Calculated properties

Sb4SeTe5 [No. 166]
functional: vdW-DF3-opt1
unit cell volume (hexagonal axes, 30 atoms): 934.0 Å³

InGaSb2 [P2/m]
functional: PET-MAD-S 1.6 (machine-learned potential)
remark: doubtful
unit cell volume: 105.2 Å³
number of formula units Z: 1

half-Heusler TiPtSn [F-43m]
functional: BLYP
unit cell volume (12 atoms): 252.7 Å³
volume per atom: 21.06 Å³

InAl2Sb3 [No. 31]
functional: DFT (PBEsol)
unit cell volume: 371.7 Å³
number of atoms in the cell: 12

PdTe2 [P-3m1]
functional: hybrid DFT (HSE06)
unit cell volume (Z = 1): 74.55 Å³

HgIn2Ga [No. 166]
functional: DFT (r2SCAN)
unit cell volume (hexagonal axes, Z = 3): 289.9 Å³

Lu3GaN4 [Pm-3m]
functional: DFT (PBEsol)
unit cell volume (8 atoms): 98.93 Å³

H2Hg2O3 [No. 164]
functional: HSE06+D3(BJ)
unit cell volume: 81.38 Å³
number of atoms in the cell: 7
volume per atom: 11.63 Å³

YAlCl6 [No. 149]
functional: r2SCANh
unit cell volume (Z = 1): 225.2 Å³
volume per atom: 28.15 Å³

chalcopyrite CdGeAs2 [I-42d]
functional: hybrid DFT (HSE06)
unit cell volume: 405.0 Å³
number of formula units Z: 4
volume per atom: 25.31 Å³

CaNiAg [No. 74]
functional: DFT (r2SCAN)
unit cell volume: 219.5 Å³
number of atoms in the cell: 12
volume per atom: 18.29 Å³

C6H4CuN2O10 [C2/c]
functional: r2SCAN+rVV10
unit cell volume: 881.4 Å³
number of formula units Z: 4

Ca2PtAuN [No. 123]
functional: BLYP
unit cell volume: 102.9 Å³
number of formula units Z: 1

L12 TiCo3 [No. 221]
functional: SevenNet-0 (machine-learned potential)
unit cell volume: 46.68 Å³
number of formula units Z: 1
volume per atom: 11.67 Å³

perovskite LaTiO2N [No. 74]
functional: DFT (r2SCAN)
unit cell volume (Z = 4): 244.4 Å³

ScAlP2 [No. 25]
functional: r2SCAN+rVV10
unit cell volume (80 atoms): 1569 Å³

K2MgZn2Se4 [No. 12]
functional: DFT (PBEsol)
unit cell volume: 440.6 Å³
number of atoms in the cell: 18

Mg2InBi5 [I4/mmm]
functional: PET-OMat-S (machine-learned potential)
remark: doubtful: it relaxed to a cell whose proportions differ from the given one's by over 8%
unit cell volume (16 atoms): 470.2 Å³

Pd4AuCd [C2/m]
functional: DFT (r2SCAN)
unit cell volume (12 atoms): 191.4 Å³
volume per atom: 15.95 Å³

Ti4PAsBiSb [No. 10]
functional: HISS+SOC
unit cell volume: 149.1 Å³
number of atoms in the cell: 8

Ta4PtB2 [No. 65]
functional: DFT (PBE)
unit cell volume: 196.7 Å³
number of atoms in the cell: 14

Al6N2P3As [No. 156]
functional: MACE-MPA-0 (machine-learned potential)
unit cell volume (12 atoms): 210.2 Å³

CoCl2 [No. 227]
functional: r2SCAN+U
unit cell volume (48 atoms): 1031 Å³

InSe [No. 62]
functional: DFT (PBEsol)
unit cell volume (8 atoms): 204.1 Å³
volume per atom: 25.51 Å³

Zn2SiS4 [No. 26]
functional: DFT (r2SCAN)
unit cell volume (28 atoms): 579.0 Å³

SiSn [No. 51]
functional: GFN1-xTB (tight binding)
unit cell volume: 107.6 Å³
number of formula units Z: 2
volume per atom: 26.90 Å³

InHf3Bi5 [P6/mmm]
functional: PET-OMat-S (machine-learned potential)
unit cell volume (Z = 1): 282.6 Å³

CsAlBiH [No. 156]
functional: DFT (LDA)
unit cell volume: 112.2 Å³
number of atoms in the cell: 4

La3NiGa2 [No. 62]
functional: DFT (r2SCAN)
unit cell volume: 637.4 Å³
number of atoms in the cell: 24

Ba2MgSe3 [No. 71]
functional: PET-MAD-S 1.6 (machine-learned potential)
unit cell volume: 371.2 Å³
number of atoms in the cell: 12

half-Heusler HfPdSn [F-43m]
functional: DFT (r2SCAN)
unit cell volume (12 atoms): 252.2 Å³
volume per atom: 21.02 Å³

VS2 [R-3m]
functional: r2SCAN+rVV10
remark: not the ground state; doubtful
unit cell volume (hexagonal axes): 157.2 Å³
number of formula units Z: 3
volume per atom: 17.47 Å³